DFT results

Task: estimate the r2SCAN+rVV10 result for CuSbTe (space group C2/m).
Answer: imaginary part of the interband dielectric function at 0.5 eV 4.1, imaginary part of the interband dielectric function at 0.75 eV 3.4, imaginary part of the interband dielectric function at 1 eV 4.0, imaginary part of the interband dielectric function at 1.25 eV 5.8, imaginary part of the interband dielectric function at 1.5 eV 6.4 and imaginary part of the interband dielectric function at 2 eV 13

Task: estimate the r2SCAN result for Ba8PtAu4 (space group R-3m).
Answer: ρλ product along the least favorable axis 60.5 ×10⁻¹⁶ Ω m²

Q: What does r2SCAN give for MgP2O6 (space group C2/c)?
A: The bulk modulus is 87 GPa.

Q: What does r2SCAN give for CuSbF6 (space group P-31c)?
A: The N(EF) is 0.12 per eV per atom.

Q: What does HSE06 give for Cd4SSe3 (space group Pmm2)?
A: The V/N is 28.1 A^3/atom.

Task: estimate the r2SCAN result for CdMgSTe (space group Pmm2) (remark: without LO-TO splitting).
Answer: ω_max(Γ) 316 cm⁻¹

Q: What does r2SCAN+rVV10 give for La4N2Te3 (space group Pnma) (at a temperature of 300 K)?
A: The median free path of the heat carriers is 20 nm, the median heat-carrier speed is 1.9 km s⁻¹ and the median relaxation time of heat-carrying phonons is 10 ps.

Q: What does r2SCAN+rVV10 give for the (101) surface of Ce5Sn3 (space group I4/mcm)?
A: The E_vac − EF is 3.15 eV.

Task: estimate the r2SCAN+U+rVV10 result for K2MnInCl6 (potassium manganese indium chloride) (space group P-1).
Answer: hole effective mass mh* at 12° from the b* axis 1.6 m₀ and hole effective mass mh* at 6° from [100] 6.7 m₀

Task: estimate the r2SCAN result for ScTiB4 (scandium titanium boride) (space group P6/mmm) (2/2 superlattice).
Answer: V/N 9.2 A^3/atom

Task: estimate the PBEsol result for phosphorus on the vanadium site (P_V) in Y2VO5 (yttrium vanadium oxide) (space group C2/c) (1/4 substitution).
Answer: total spin moment per cell 4 μ_B and maximum spin magnetic moment on a single atom 0.948 μ_B

Task: estimate the r2SCAN result for Cr3Si-type Mo3Sn.
Answer: highest phonon frequency at q = 0 for the cell used in the calculation 243.2 cm⁻¹, Poisson's ratio (Voigt–Reuss–Hill average) 0.292, polycrystalline P-wave velocity 6.104 km s⁻¹, aggregate shear-wave velocity VS 3.309 km s⁻¹ and Debye temperature from elastic wave velocities 431.1 K